Computed values

compound & symmetry & theory & result \\
\hline
CrCuAgO$_{3}$ & No. 52 & PBE+U & volume of the unit cell 279.4 Å³; number of atoms in the cell 24 \\
Ba3Lu3IrO9 & R3 & DFT (r2SCAN) & unit cell volume (hexagonal axes, 48 atoms) 734.9 Å³ \\
GaNaTe2 & I-42d & r2SCAN+rVV10 & volume of the conventional unit cell 525.9 Å³; number of formula units Z 4; volume per atom 32.87 Å³ \\
AgSb$_{3}$ & No. 166 & r2SCAN+rVV10 & conventional cell volume (hexagonal axes) 310.6 Å³; number of atoms in the cell 12; volume per atom 25.88 Å³ \\